Simulation summary

[GGA-PBEsol] Ta₃NbCN₃ [Pm, #6]: mean Nb-site bond distance (CN = 6) = 2.235 Å